sodium gold neptunium selenide (NaAuNpSe3) [Cmcm]
functional: r²SCAN+rVV10
mean Bader charge (Na): 0.88 e
mean Bader charge (Au): -0.23 e
mean Bader charge (Np): 1.87 e
mean Bader charge (Se): -0.84 e

Hg2GeO4 [Fddd]
functional: r²SCAN
mean Bader charge (Hg): 1.10 e
mean Bader charge (Ge): 2.44 e
mean Bader charge (O): -1.16 e